CsNaMgPb (#40); r²SCAN; volume of the unit cell (Z = 4): 669.7 Å³; volume per atom: 41.86 Å³
LiAuF₆ (lithium hexafluoroaurate) (#148); r²SCAN+rVV10; unit-cell volume (hexagonal axes): 278.4 Å³; number of atoms in the cell: 24
MgF₂ (magnesium difluoride) (#227); r²SCAN; volume of the conventional unit cell: 635.8 Å³; number of atoms in the cell: 24
ZrNbMn₄ (#164); PBEsol; volume of the conventional unit cell (Z = 2): 158.6 Å³